Computed values

Within rSCAN, MnZr2Al (Fm-3m) (remark: another spin order may be lower) is found to have a magnetic moment per formula unit of 3.92 μB. Within r²SCAN+rVV10, zinc diphosphide (ZnP2) (P4_2/ncm) is found to have a magnetic moment per formula unit of 0.00 μB. Gd2AuON (P3m1) was studied in r2SCAN meta-GGA, where its magnetic moment per formula unit equals 0.00 μB. IrMnTe4 (P2/m) was studied in HSE06 hybrid DFT (remark: other calculations of this phase find no net moment), where its magnetic moment per formula unit equals 3.03 μB. Within r²SCAN+rVV10, SrBi2O4 (I4/mmm) is found to have a magnetic moment per formula unit of 0.00 μB. AlCr12Rh7O48 (R3) was studied in r²SCAN+U, where its magnetic moment per formula unit equals 0.00 μB. Gd3CNH2 (R3m) was studied in r2SCAN meta-GGA, where its magnetic moment per formula unit equals 21.0 μB. Within WC, Mg2CuAs2O8 (P-1) (remark: other calculations of this phase find no net moment) is found to have a magnetic moment per formula unit of 1.00 μB. Ca2H2O (P-3m1) was studied in r²SCAN+rVV10, where its magnetic moment per formula unit equals 0.00 μB. Within r2SCAN meta-GGA, Hf6Sn3C4 (P6_3/mmc) is found to have a magnetic moment per formula unit of 0.00 μB. Be4AlC2N (P3m1) was studied in r2SCAN meta-GGA, where its magnetic moment per formula unit equals 0.00 μB. Ba3Ta4ReO15 (P4/mbm) was studied in HSE06 hybrid DFT (remark: the magnetic order is undecided), where its magnetic moment per formula unit equals 0.00 μB. Within optPBE-vdW, NbRe2Se2Te4 (P3m1) (remark: another spin order may be lower) is found to have a magnetic moment per formula unit of 1.09 μB. ScFeBC (P4/nmm) was studied in LDA+SOC, where its magnetic moment per formula unit equals 1.60 μB. Within r²SCAN+U+rVV10, Rb4Co3I12 (R-3m) (remark: the magnetic order is undecided) is found to have a magnetic moment per formula unit of 0.00 μB. Li4FeHfO6 (C2) was studied in r²SCAN+U, where its magnetic moment per formula unit equals 0.00 μB. Within r2SCAN meta-GGA, Zr2Co3Al (P-3m1) is found to have a magnetic moment per formula unit of 2.01 μB. Within GGA-PBEsol, PdFe6 (C2/m) is found to have a magnetic moment per formula unit of 15.97 μB. Within r2SCAN meta-GGA, LuGa (Cmcm) is found to have a magnetic moment per formula unit of 0.19 μB. MnAl2O4 spinel (Fd-3m) was studied in r²SCAN+U, where its magnetic moment per formula unit equals 0.00 μB. Within HSE03, K3FeO4 (I4/mmm) (remark: another spin order may be lower) is found to have a magnetic moment per formula unit of 5.00 μB. Within r2SCAN meta-GGA, In2GeP2 (Imm2) is found to have a magnetic moment per formula unit of 0.00 μB. Within r2SCAN meta-GGA, LaReO2N (Pnma) is found to have a magnetic moment per formula unit of 0.00 μB. Within r²SCAN+U, RbPb2PuO6 (R3) is found to have a magnetic moment per formula unit of 0.00 μB. Within r²SCAN+D4, ZnSb2Te4 (R-3m) is found to have a magnetic moment per formula unit of 0.00 μB. Within r2SCAN meta-GGA, CaNi4P3 (Pnma) is found to have a magnetic moment per formula unit of 0.00 μB. Fe4Pt4Pd2MnNi5 (P2/m) was studied in r2SCAN meta-GGA (remark: another spin order may be lower), where its magnetic moment per formula unit equals 23.46 μB. La5Ni (Cm) was studied in r2SCAN meta-GGA, where its magnetic moment per formula unit equals 0.11 μB. LuRu2In (Fm-3m) was studied in r2SCAN meta-GGA (remark: the magnetic order is undecided), where its magnetic moment per formula unit equals 0.5 μB. InAlO3 (Pna2_1) was studied in HSE06 hybrid DFT, where its magnetic moment per formula unit equals 0.00 μB. Ba5Co17Si8 (Amm2) was studied in GGA-PBE (remark: another spin order may be lower), where its magnetic moment per formula unit equals 11.1 μB. Within r²SCAN+U, cubic perovskite lead manganite is found to have a magnetic moment per formula unit of 3.01 μB.